Simulation summary

With GFN1-xTB (tight binding), we obtain for the zirconium molybdenum sulfide ZrMoS₄ (space group Pm) (+1.5% isotropic strain within the (001) plane) (remark: doubtful: it relaxed to a cell whose proportions differ from the given one's by over 8%) a calculated Eg of 0.07 eV.
Calculations on Sr6UO8 (space group Fm-3m) with r2SCAN+U shifted to the HSE06 gap yield a direct absorption coefficient at 589 nm of 0.72 per μm and a maximum theoretical PV efficiency for a 0.5-micrometer-thick absorber (direct absorption only) of 16.1 %.
With DFT-r2SCAN, we obtain for Hf₃RhIrCuAl₃ (space group P-6) an average volume per atom of 16.6 A^3/atom.
With r2SCAN+rVV10 with HSE06 band edges, we obtain for a SrBi₂O₄(100) [C2/m]/Mg₂NF(001) [I4₁/amd] junction a VBM of SrBi₂O₄ relative to Mg₂NF of -1.16 eV and a CBM of SrBi₂O₄ relative to Mg₂NF of -1.30 eV.